Crystal, Space group, Method, Result
hexagonal V₆BaO₁₁, P6₃/mmc, LDA, cell volume 359.6 Å³; number of atoms in the cell 36
ZrSnSiGeO8, I-4m2, GGA-PBEsol, cell volume (24 atoms) 271.0 Å³
cubic Cs₂SCl₆, Fm3̄m, LDA, cell volume 946.0 Å³; number of formula units Z 4
GeSnO4, F-43m, rigid-ion Morse (force field), cell volume 592.2 Å³; number of formula units Z 4
KCu3Se2, C2/m, r²SCAN, cell volume (Z = 4) 471.1 Å³
tetragonal Al₅CoMoTi₃, P4mm, GGA-PBEsol, cell volume 146.7 Å³; number of formula units Z 1
Au2HfAl, Fm-3m, LDA, cell volume (Z = 4) 273.1 Å³; volume per atom 17.07 Å³
V3W4Cr, P4/mmm, r²SCAN, cell volume 113.7 Å³; number of formula units Z 1